Computed values

| formula | space group | case | functional | wavenumber below which modes carry 50% of the heat in a polycrystal with 100 nm grains [cm^-1] | wavenumber below which modes carry 90% of the heat in a polycrystal with 100 nm grains [cm^-1] |
|---|---|---|---|---|---|
| LaMg2NbN4 | Pmn21, #31 | at a temperature of 300 K | r²SCAN | 73 | 270 |
| Ir2S3 | R-3c, #167 | at a temperature of 300 K | r²SCAN | 96 | 156 |
| coesite (SiO2) | C2/c, #15 | at a temperature of 600 K | r²SCAN | 128 | 583 |
| Cs4Mn2PdF12 | I41/amd, #141 | at a temperature of 300 K | r2SCAN+U | 33 | 214 |
| Ba2SrBi2 | P-3m1 | at 600 K | r2SCAN+rVV10 | 29 | 74 |
| trippkeite CuAs2O4 | - | at a temperature of 300 K | r²SCAN | 169 | 476 |
| YTeF | P4/nmm, #129 | at a temperature of 300 K | r2SCAN+rVV10 | 76 | 157 |
| Sr6CdHf(BO3)6 | R-3, #148 | at a temperature of 300 K | r²SCAN | 50 | 159 |
| K2CdP2O7 | C2/c, #15 | at a temperature of 300 K | r²SCAN | 64 | 515 |
| Mg2ZnMnO4 | I-42m, #121 | at a temperature of 600 K | r2SCAN+U | 114 | 257 |
| Sr2InRuO6 | P21/c, #14 | at a temperature of 300 K | r²SCAN | 77 | 240 |
| KLiPO3F·H2O | P21/c, #14 | at a temperature of 300 K | r²SCAN | 50 | 157 |